First-principles data

copper magnesium chloride CuMg5Cl12 [C2/m, monoclinic]; r2SCAN+U+rVV10; ⟨V_Bader⟩(Cu): 10.5 Å3; ⟨V_Bader⟩(Mg): 5.4 Å3; ⟨V_Bader⟩(Cl): 29.6 Å3
La2AgGa2 intermetallic [C2/m, monoclinic]; r2SCAN; ⟨V_Bader⟩(La): 25.2 Å3; ⟨V_Bader⟩(Ag): 24.8 Å3; ⟨V_Bader⟩(Ga): 26.2 Å3
C7H6AgF3N4O3S [P21, monoclinic]; r2SCAN+rVV10; ⟨V_Bader⟩(Ag): 23.3 Å3; ⟨V_Bader⟩(C): 8.7 Å3; ⟨V_Bader⟩(O): 18.4 Å3; ⟨V_Bader⟩(N): 12.3 Å3; ⟨V_Bader⟩(H): 4.7 Å3; ⟨V_Bader⟩(S): 4.7 Å3
SrAg2Br4 [C2/m]; r2SCAN+rVV10; ⟨V_Bader⟩(Ag): 22.2 Å3; ⟨V_Bader⟩(Sr): 19.6 Å3; ⟨V_Bader⟩(Br): 37.4 Å3
Rb5Nb2S4Br9 [Immm, orthorhombic]; r2SCAN+rVV10; ⟨V_Bader⟩(Rb): 28.4 Å3; ⟨V_Bader⟩(Nb): 12.4 Å3; ⟨V_Bader⟩(S): 24.8 Å3; ⟨V_Bader⟩(Br): 38.3 Å3
ordered NiGe0.125Si0.875 [P-1, triclinic]; r2SCAN; ⟨V_Bader⟩(Ni): 12.0 Å3; ⟨V_Bader⟩(Ge): 13.7 Å3; ⟨V_Bader⟩(Si): 11.9 Å3
Zr5Fe2Au [I4/mcm]; r2SCAN; ⟨V_Bader⟩(Zr): 16.7 Å3; ⟨V_Bader⟩(Fe): 21.0 Å3; ⟨V_Bader⟩(Au): 28.9 Å3
Ag3(SeO4)F [P-43m]; r2SCAN; ⟨V_Bader⟩(Ag): 19.3 Å3; ⟨V_Bader⟩(Se): 8.4 Å3; ⟨V_Bader⟩(O): 13.6 Å3; ⟨V_Bader⟩(F): 12.2 Å3